Simulation summary

[r²SCAN+rVV10] GaBeF₅ (space group C2/c): cell volume (Z = 4) = 328.4 Å³
[HSE06] Sn₂SiTeSe₂S (space group Cm): cell volume = 452.5 Å³, number of atoms in the cell = 14